DFT results

Mg6GaO8 (Fm-3m) / r²SCAN / magnetic Curie temperature 128 K / T$_{ord}$ (mean field) 178 K / Θ$_{CW}$ 178 K / spin-wave bandwidth 754 meV
SrMn2O6 (P-31m) / r²SCAN / magnetic Curie temperature 367 K / T$_{ord}$ (mean field) 674 K / Θ$_{CW}$ 674 K / spin-wave bandwidth 351 meV
Rh$_2$YBa$_3$O$_9$ (P$\bar{3}$m1) / r²SCAN / magnetic Curie temperature 326 K / T$_{ord}$ (mean field) 609 K / Θ$_{CW}$ 609 K / spin-wave bandwidth 485 meV
Ti2MnCoRh2Ga2 (P-4m2) / r²SCAN / magnetic Curie temperature 623 K / T$_{ord}$ (mean field) 761 K / Θ$_{CW}$ -203 K / spin-wave bandwidth 294 meV
PdLiF$_6$ (R$\bar{3}$) / r²SCAN / magnetic Curie temperature 139 K / T$_{ord}$ (mean field) 178 K / Θ$_{CW}$ 178 K / spin-wave bandwidth 127 meV
Ti6MnSe2 (P-62m) / r²SCAN / magnetic Curie temperature 356 K / T$_{ord}$ (mean field) 656 K / Θ$_{CW}$ 656 K / spin-wave bandwidth 237 meV
Mg2NiO3 (P-3m1) / r2SCAN+U / magnetic Curie temperature 18 K / T$_{ord}$ (mean field) 52 K / Θ$_{CW}$ 52 K / spin-wave bandwidth 21 meV
ZrFeSi (Pnma) / r²SCAN / magnetic Curie temperature 627 K / T$_{ord}$ (mean field) 868 K / Θ$_{CW}$ 868 K / spin-wave bandwidth 330 meV